First-principles data

Compound & Symmetry & System & Method & Result \\
\hline
monoclinic K$_{2}$In$_{2}$SnO$_{6}$ & C2/m & - & AMSET (r²SCAN's bands fitted to HSE06's, with spin-orbit coupling) & fraction of hole scattering due to polar phonons in the pure crystal at 300 K 90 % \\
rhombohedral YBiBr$_{6}$ & R3 & temperature: 300, bands: hse06, carriers: holes, doping: 19 & AMSET (r²SCAN's bands fitted to HSE06's, with spin-orbit coupling) & fraction of hole scattering due to polar phonons in the pure crystal at 300 K 93 %; Fröhlich scattering rate for holes in the pristine material at 300 K 452.8 per ps; AMSET electrical conductivity at 300 K for a hole concentration of 10¹⁹ cm⁻³ 2 S/cm; thermoelectric power from AMSET for 10¹⁹ holes/cm³ at 300 K 454 μV K⁻¹ \\